{"formula": "Ni4Si4Th3", "sg": "Immm", "xc": "DFT (r2SCAN)", "V/N [Å³ per atom]": 17.7}
{"formula": "BCPdY", "sg": "P4/nmm", "xc": "r2SCAN+D3(BJ)", "V/N [Å³ per atom]": 13.4}
{"formula": "PdPt6Ta2", "sg": "C2/m", "xc": "DFT (r2SCAN)", "V/N [Å³ per atom]": 15.6}
{"formula": "Al6OsReU4", "sg": "P-3m1", "case": "ε_[0001] = +3%, uniaxial", "xc": "PET-OMat-S (machine-learned potential)", "V/N [Å³ per atom]": 18.4}